Calculated properties

Task: estimate the DFT (PBEsol) result for RaAs2O6 (space group P-31m).
Answer: volume of the conventional unit cell 126.0 Å³, number of formula units Z 1 and volume per atom 14.00 Å³

Task: estimate the r2SCAN meta-GGA result for TaVCN (space group Pmm2).
Answer: volume of the conventional unit cell (Z = 2) 80.20 Å³ and volume per atom 10.02 Å³

Task: estimate the PET-OMAD-S (machine-learned potential) result for TiWGe₄ (titanium tungsten germanide) (space group F222).
Answer: volume of the conventional unit cell 363.1 Å³ and number of formula units Z 4

Task: estimate the r²SCAN+U result for LiMn2O4 (space group Pnma).
Answer: volume of the conventional unit cell (Z = 4) 267.7 Å³